{"formula": "2H-WSe2", "sg": "P63/mmc", "xc": "r2SCAN+rVV10 and r2SCAN", "⟨ħω_LO⟩ [meV]": 32}
{"formula": "Na2PtC2", "sg": "P-3m1", "xc": "r²SCAN", "⟨ħω_LO⟩ [meV]": 24}
{"formula": "HfS3", "sg": "No. 63", "xc": "r2SCAN+rVV10 and r2SCAN", "⟨ħω_LO⟩ [meV]": 34}
{"formula": "LaSiTe3", "sg": "No. 14", "xc": "r2SCAN+rVV10 and r2SCAN", "⟨ħω_LO⟩ [meV]": 17}
{"formula": "CaMg4S5", "sg": "No. 12", "xc": "r²SCAN", "⟨ħω_LO⟩ [meV]": 47}
{"formula": "Sr3MgGeN4", "sg": "No. 52", "xc": "r²SCAN", "⟨ħω_LO⟩ [meV]": 50}
{"formula": "Ag2TiTeO6", "sg": "No. 146", "xc": "r²SCAN", "⟨ħω_LO⟩ [meV]": 56}